melt-quenched amorphous germanium-antimony-tellurium-selenium (16 at.% Ge, 13 at.% Sb, 42 at.% Te and 29 at.% Se) by r2SCAN+rVV10 (remark: a learned potential made the glass) => material density 5.161 g/cm^3, elastic modulus (E) 17.747 GPa, mean coordination number ⟨r⟩ 2.517, average bond length 2.627 Å, formation energy relative to the pure elements -0.054 eV per atom
triclinic Y$_{7}$Ta$_{3}$O$_{18}$ (space group No. 2) by r2SCAN shifted to the HSE06 gap => lowest photon energy with direct absorption coefficient α$_{dir}$ ≥ 1 μm⁻¹ 4.86 eV, theoretical offset of the absorption onset above the band gap 0.30 eV, lowest photon energy with direct absorption coefficient α$_{dir}$ ≥ 10 μm⁻¹ 5.62 eV, direct absorption coefficient at 589 nm 0.00 per μm, ideal solar cell efficiency for a 0.5 μm thick absorber with direct absorption only 0.0 %
rhombohedral Li$_{4}$PmTm$_{3}$Se$_{8}$ (space group No. 166) by r2SCAN shifted to the HSE06 gap => zero-frequency electronic refractive index 2.47, electronic contribution to the dielectric constant 6.12, index of refraction n for 589 nm light 2.65, birefringence Δn at long wavelengths 0.112, double refraction for 589 nm light 0.155, lowest photon energy with direct absorption coefficient α$_{dir}$ ≥ 1 μm⁻¹ 3.41 eV
Sr2AlSi (space group Amm2) by r2SCAN => ⟨V$_{Bader}$⟩(Sr) 22.7 Å3, ⟨V$_{Bader}$⟩(Al) 32.6 Å3, ⟨V$_{Bader}$⟩(Si) 44.2 Å3